Calculated properties

crystal  space group  case  theory  result
Y₂Ag₂ZnHgGa₄  C222, No. 21  -  GGA-PBEsol  bulk modulus B0 91 GPa
Ca3Y2NpN6  C2/m  -  HSE06 hybrid DFT  computed minimum vertical gap between the valence and conduction bands 2.80 eV
InGe₂NbO₈  I4̄m2, No. 119  -  r2SCAN meta-GGA  VB1–VB2 splitting 0.05 eV
Mg₃CuAu₄  P4/mmm, No. 123  -  r2SCAN meta-GGA  shear modulus 31.5 GPa; Young modulus 85.8 GPa; transverse contraction ratio 0.36; mass density 11.5 g/cm^3; modulus of hydrostatic compression 104 GPa; elastic anisotropy index Aᵁ 4.0
MgIn2GeN4  I-42m  holes  HSE06 + SOC  max. power factor/τ (T = 300 K) 18 ×10¹⁰ W/(m K² s); max. power factor/τ (T = 600 K) 54 ×10¹⁰ W/(m K² s); max. power factor/τ (T = 900 K) 83 ×10¹⁰ W/(m K² s)
Zr₃PdPt₂Zn₂Al  Amm2, No. 38  -  r2SCAN meta-GGA  bulk modulus B0 155 GPa
lithium calcium orthophosphate  P31c, No. 159  -  r2SCAN meta-GGA  ΔHf -2.9 eV per atom
Li₂CuGaF₆  Pnnm, No. 58  -  r2SCAN+D4  net magnetization 0.0 μB/atom
Ag₂In₂SiS₆  Cc, No. 9  -  r2SCAN meta-GGA  Raman shift of the strongest line 301 cm^-1; percentage of the total Raman spectral area in the strongest line 13; Raman scattering efficiency of the most intense mode 730 ×10⁻⁹ per cm per sr; total Raman efficiency S_tot 5600 ×10⁻⁹ per cm per sr; average ion-clamped dielectric constant 5.85
CaNb6Sn6  P6/mmm  -  r2SCAN meta-GGA  main component Vzz of the EFG tensor at Ca -1.18 ×10²¹ V/m²; EFG asymmetry parameter η at the Ca site 0.00; magnitude of the Ca quadrupole coupling constant 1.16 MHz; highest nuclear quadrupole resonance frequency of calcium 0.248 MHz; main component Vzz of the EFG tensor at Nb 11.2 ×10²¹ V/m²; EFG asymmetry parameter η at the Nb site 0.89
BaIn₂Te₄  Cccm, No. 66  300 K  r2SCAN+rVV10  median mean free path of heat-carrying phonons 30 nm; median group velocity of heat-carrying phonons 1.4 km s⁻¹; median relaxation time τ of the heat carriers 20 ps
Mg₂CdHgSe₄  Pm, No. 6  +1.5% biaxial strain in (100), no Poisson relaxation  r2SCAN meta-GGA  lowest zone-centre optic mode frequency (negative when imaginary) 22.49 cm^-1